Computed values

DFT-r2SCAN predicts that Ca3Mn4O8 (space group R-3m) has a total magnetization of 0.00 μB per formula unit. r2SCANh gives KAgC₂O₅ (space group C2/c) a total magnetization of 0.00 μB per formula unit. DFT-r2SCAN gives VTeO₃F (space group P2₁/m) a total magnetization of 0.00 μB per formula unit. r2SCAN+rVV10 gives CaMgP₂Se₆ (space group R3̄) a total magnetization of 0.00 μB per formula unit. PBE+U predicts that Ag₂Fe₂Si₂O₇ (space group Ama2) has a total magnetization of 0.00 μB per formula unit. r2SCAN+rVV10 gives InSn₃Sb (space group Cm) a total magnetization of 0.00 μB per formula unit. r2SCAN+rVV10 predicts that Ba₄AcSbTe₄ (space group I4/mmm) has a total magnetization of 0.00 μB per formula unit. DFT-r2SCAN gives antifluorite Cu₂Se a total magnetization of 0.00 μB per formula unit.